## RuNi3Ge2Si2 (Pm)
DFT (PBE) results
cell volume V: 107.8 Å³
number of atoms in the cell: 8

## sulphur (S) (P3_121)
DFT (PBEsol) results
remark: doubtful
cell volume V (3 atoms): 74.74 Å³

## Au2Cu3 (C2/m)
DFT (PBEsol) results
cell volume V: 139.2 Å³
number of atoms in the cell: 10

## Nb2CoNiSi2 (R-3m)
MACE-MPA-0 (machine-learned potential) results
cell volume V (hexagonal axes): 274.4 Å³
number of atoms in the cell: 18
volume per atom: 15.25 Å³

## Cs5PtAs2 (P6_3/mmc)
r2SCAN+rVV10 results
cell volume V: 647.7 Å³
number of formula units Z: 2

## Ba3PbBi6Se13 (P2_1/m)
r2SCAN+rVV10 results
cell volume V: 1384 Å³
number of atoms in the cell: 46

## titanium diantimonide (TiSb2) (I4/mcm)
DFT-LDA results
cell volume V: 246.8 Å³
number of formula units Z: 4
volume per atom: 20.57 Å³

## IrPd2AgO6 (R3)
DFT (r2SCAN) results
cell volume V (hexagonal axes, 30 atoms): 353.0 Å³

## α-cesium tin triiodide (Pm-3m)
PET-MAD-S 1.6+D3(BJ) (machine-learned potential) results
cell volume V: 235.0 Å³
number of formula units Z: 1
volume per atom: 47.00 Å³

## ScAu4 (I4/m)
PET-OMAD-S (machine-learned potential) results
cell volume V (10 atoms): 171.7 Å³

## ordered InP0.75As0.25 (R3m)
GFN1-xTB (tight binding) results
cell volume V (hexagonal axes): 646.2 Å³
number of atoms in the cell: 24

## VWCr2 (P4/nmm)
DFT (r2SCAN) results
cell volume V: 221.9 Å³
number of formula units Z: 4

## SiGe (P63/mmc)
SevenNet-l3i5 (machine-learned potential) results
cell volume V: 71.84 Å³
number of formula units Z: 2

## FeRh12B6 (Im-3)
DFT (r2SCAN) results
cell volume V: 434.7 Å³
number of atoms in the cell: 38
volume per atom: 11.44 Å³

## SiGe5N8 (R-3m)
DFT (PBEsol) results
cell volume V (hexagonal axes): 405.7 Å³
number of formula units Z: 3
volume per atom: 9.659 Å³

## CaAl2Si2 (P-3m1)
DFT (PBE) results
cell volume V (5 atoms): 106.1 Å³
volume per atom: 21.22 Å³

## RbCuBeSe2 (Cmme)
DFT (r2SCAN) results
cell volume V: 477.2 Å³
number of formula units Z: 4

## cesium lead triiodide (CsPbI3) (Cmcm)
DFT (PBEsol) results
cell volume V (20 atoms): 885.7 Å³

## Zn2SnSiSbP3 (P1)
DFT (r2SCAN) results
cell volume V: 181.2 Å³
number of atoms in the cell: 8

## Cu3HfTe4 (Pmc2_1)
rev-vdW-DF2 results
cell volume V: 392.2 Å³
number of atoms in the cell: 16

## LaRhGa (P-62m)
PET-MAD-S 1.6 (machine-learned potential) results
cell volume V (9 atoms): 185.1 Å³

## YAuZn3 (Cmcm)
DFT (r2SCAN) results
cell volume V (20 atoms): 371.2 Å³

## MnCu4O2 (R-3)
DFT (r2SCAN) results
cell volume V (hexagonal axes): 682.3 Å³
number of atoms in the cell: 63

## MAX-phase Ta2GaC
DFT (PBEsol) results
cell volume V (Z = 2): 111.7 Å³